First-principles data

| compound | symmetry | method | remark | E_form [eV/atom] |
|---|---|---|---|---|
| ordered Sr0.5Ca0.5RhGe | P4mm | SCAN | doubtful: it includes the strain energy of another functional's geometry | -0.83 |
| Sn3SSe3Te2 | P3m1 | LDA | doubtful: it includes the strain energy of another functional's geometry | -0.23 |
| CuCa3 | Pnma | r²SCAN | - | -0.04 |
| AlMn3B4 | Pmmm | LDA | doubtful: it includes the strain energy of another functional's geometry | -0.42 |
| Pt2Zr2Mg | P4/mbm | r²SCAN | - | -0.98 |
| Ta3Te4 | P6_3/m | r²SCAN | - | -0.34 |
| CdKRbO2 | I4mm | r²SCAN | - | -1.22 |
| C14H14OSe | P-1 | r2SCAN+rVV10 | - | -0.08 |